formula, symmetry, case, method, isotropic aggregate VP [km/s], polycrystalline shear wave velocity [km/s], elastic Debye temperature θD [K]
AlCoRuV, "P4mm, #99", cell parameters taken from VRuCoGa, DFT-r2SCAN, 6.860, 3.915, 555.4